Compound  Symmetry  Method  Result
Mg34HgZnSe36  P-3m1  r2SCAN+rVV10  unit cell volume (Z = 1) 1466 Å³; volume per atom 20.36 Å³
Cu2Zn3S4  Cm  r2SCAN+rVV10  volume of the unit cell (Z = 2) 333.7 Å³